Q: What does r²SCAN give for CaLa3Rh in Pm-3m?
A: The calcium 3d density of states at the Fermi energy per eV per calcium atom is 0.57, the lanthanum 5d density of states at the Fermi energy per eV per lanthanum atom is 1.67, the lanthanum 4f density of states at the Fermi energy per eV per lanthanum atom is 0.16 and the rhodium 4d density of states at the Fermi energy per eV per rhodium atom is 0.17.

Q: What does r2SCAN + spin-orbit coupling give for FrTlF3 in Fm-3m?
A: The SOC-induced valence-band spin splitting is 0.00 meV, the valence-band spin-splitting coefficient α is 0.00 eV Å, the spin-orbit-induced spin splitting in the conduction band is 0.00 meV and the linear spin-splitting coefficient of the conduction band is 0.00 eV Å.